First-principles data

## hexagonal NdGa₂ (0001)/pyrochlore La₂Zr₂O₇ (110) Schottky contact
r2SCAN+rVV10 with HSE06 band edges results
remark: this method failed a lab check: a barrier's change between two metals on one substrate; 4f levels left out
Schottky barrier Φ_n: 1.72 eV
Schottky barrier Φ_p: 3.82 eV

## MgSc₂B₆ [P6/mmm, no. 191], (101̄0) face, slab thickness = 4.7 Å
PBEsol results
work function φ: 4.20 eV